First-principles data

formula; space group; functional; result
MgMo2O7; P2_1/c, monoclinic; r2SCAN; "most intense Raman peak 996 1/cm; area fraction of the most intense Raman line in per cent 17; Raman scattering efficiency S of the strongest mode 130 ×10⁻⁹ per cm per sr; total Raman scattering efficiency S 730 ×10⁻⁹ per cm per sr; average ion-clamped dielectric constant 3.01"
Sn5SbTe4; I4/mmm, tetragonal; r2SCAN; "intermediate-to-maximum principal plasma frequency ratio 1; α_sol (flat surface) 29 %; daylight transmittance at a film thickness of 10 nm 13 %; localized surface plasmon resonance quality factor −ε_1/ε_2 at 633 nm 0.77; reflectance at 633 nm 77 %; 633 nm reflectivity contrast between light polarizations 2 points"